First-principles data

At the r2SCAN level, MnRb<sub>2</sub>H<sub>5</sub> (P4/mmm, #123) shows a mass per unit volume of 2.62 g/cc and a crystal binding energy relative to isolated atoms of 2.25 eV/atom.
According to r2SCAN, CoCa<sub>3</sub>B (P4/nmm, #129) has a magnetic moment of 0.00 μB/atom.
At the GW (G0W0@PBE) level, AlAs (+0.5% uniaxial strain along [001]) shows a theoretical band-gap energy of 2.00 eV. Experimentally, unstrained AlAs (F-43m) has a band gap of 2.16 eV (approximate).
According to HSE06, MnHg<sub>2</sub>TeO<sub>6</sub> (R-3, #148) has an atomic volume of 12.4 Å³ per atom.
According to r²SCAN+U fit to orders, Sr2Fe2O5 (P4/mmm) (transition: Néel) has a θ<sub>CW</sub> (fit to energies of magnetic configurations) of -1346 K, a spin-wave bandwidth (total-energy mapping method) of 119 meV and a spin-wave velocity v<sub>sw</sub> from exchange constants fitted to different magnetic orders of 40.7 km/s.
At the HSE06+D3 level, CsSbO2 (C2/c) shows an atomic volume of 22.6 Å³ per atom.
According to r2SCAN, VNbF<sub>6</sub> (P-1, #2) has a magnetic moment of 0.50 μB/atom.
At the PBE level, cubic LaH<sub>2</sub> (-0.5% biaxial strain in the (001) plane) (remark: without LO-TO splitting) shows a top zone-centre optical mode of 942 cm-1.
According to r2SCAN, Mo<sub>2</sub>ZnLi<sub>2</sub>N<sub>4</sub> (R-3m, #166) (temperature: 300) has a maximum directional lattice thermal conductivity at 300 K from the Boltzmann transport equation with r2SCAN of 21.42 W m⁻¹ K⁻¹, an isotopically pure average lattice thermal conductivity at 300 K (r2SCAN, BTE) of 17.20 W m⁻¹ K⁻¹, a four-phonon (4ph) share of scattering among the phonons responsible for heat transport at 300 K from the Peierls–Boltzmann equation in r2SCAN of 15 %, a thermal-conductivity-weighted median phonon mean free path at 300 K from r2SCAN BTE calculations of 17.2 nm, a r2SCAN phonon thermal conductivity in the a direction at 300 K from Boltzmann transport theory of 21.42 W m⁻¹ K⁻¹ and a κ<sub>lat</sub>,b (300 K, BTE, r2SCAN) of 21.42 W m⁻¹ K⁻¹.
According to HSE06, Tl<sub>3</sub>SbTe<sub>3</sub> (R3m, #160) has a theoretical E<sub>g</sub>^dir of 0.85 eV.
At the r²SCAN+U level, WMnF<sub>5</sub> (Cm, #8) shows a theoretical E<sub>g</sub>^dir of 3.20 eV.
According to r2SCAN, TaCsO<sub>3</sub> (Pbcm, #57) has a formation energy from the elements of -2.69 eV/atom.
At the r²SCAN+rVV10 level, Rb4BaAs2Se (I4/mcm) shows a mass per unit volume of 4.15 g/cc and a crystal binding energy relative to isolated atoms of 2.72 eV/atom.
According to r2SCAN, FeSbSe (P21/c) (remark: without LO-TO splitting) has a top zone-centre optical mode of 321 cm-1.
At the r²SCAN+D4 level, GaPCl<sub>8</sub> (P-4m2, #115) shows a theoretical E<sub>g</sub>^dir of 3.03 eV.
At the PBE level, LaNaCs<sub>2</sub>F<sub>6</sub> (Fm-3m, #225) shows a mass per unit volume of 4.29 g/cc and a crystal binding energy relative to isolated atoms of 4.66 eV/atom.
At the r2SCAN level, NaTbMo2O8 (I-4) (remark: 4f moments left out) shows a magnetic moment of 0.00 μB/atom.
At the PBEsol level, PbFCl-type BaFCl (at 1.5 GPa) shows an a of 4.315 angstrom, a unit-cell parameter c of 7.122 angstrom, a mass per unit volume of 4.802 g/cc, a ⟨d<sub>NN</sub>⟩ of 2.788 angstrom, a min. Cl–1NN distance of 3.132 angstrom and a d<sub>max</sub> from Cl to its first coordination shell of 3.310 angstrom. When BaFCl (tetragonal, P4/nmm) at ambient pressure is measured, the density is 4.51 g/cm³ (291 K). When BaFCl (E01 type, P4/nmm) at ambient pressure is measured, a = 4.38, c = 7.23 Å (X-ray diffraction).
According to r2SCAN, VNbLaBaO<sub>6</sub> (Pc, #7) has a mass per unit volume of 6.54 g/cc and a crystal binding energy relative to isolated atoms of 6.59 eV/atom.
At the LDA level, BeSO<sub>4</sub> (I-4, #82) (-2.4% biaxial strain in the (001) plane) (remark: doubtful) shows a hole effective mass m<sub>h</sub>* harmonically averaged over directions of 3.524 m_e.
According to DD-r²SCANH with spin-orbit coupling, RhAlCu<sub>2</sub>O<sub>4</sub> (P2/m, #10) has a theoretical band-gap energy of 2.41 eV.
At the r2SCAN level, Bi<sub>2</sub>Ba<sub>2</sub>O<sub>7</sub> (Imma, #74) shows a theoretical E<sub>g</sub>^dir of 0.88 eV.
According to r2SCAN, AuNa<sub>2</sub>SbS<sub>4</sub> (I-42m, #121) has a magnetic moment of 0.00 μB/atom.
At the PBEsol level, Sr4Te3Se (Pm-3m) shows an atomic volume of 34.7 Å³ per atom.